NdPd₃S₄ (Pm3̄n, No. 223) | DFT-r2SCAN | average Bader charge of Nd: 1.99 e | average Bader charge of Pd: 0.30 e | average Bader charge of S: -0.72 e
wurtzite BeSe (P63mc), F on Se's site | DFT-HSE06 (remark: further charges may be stable) | transition level ε(−/+) measured from the VBM: 2.80 eV | transition level ε(−/+) measured down from the CBM: 1.32 eV
Ag2Sb2TeSe (Pmc21), 1 + 1 superlattice | PET-OMat-S (machine-learned potential) | bulk elastic modulus: 33 GPa
SrSn(PO₄)₂ (C2/c, No. 15) | r²SCAN+U ΔSCF, scaled to measurement | estimated energy of the first Ce³⁺ 4f–5d absorption band: 4.11 eV